Formula; Symmetry; Method; Result
trigonal NbMoN; P3m1, #156; PET-OMat-S (machine-learned potential); volume of the conventional unit cell (Z = 1) 39.79 Å³
orthorhombic ZnNiRuY2; Imm2, #44; DFT (r2SCAN); "unit-cell volume 190.8 Å³; number of formula units Z 2"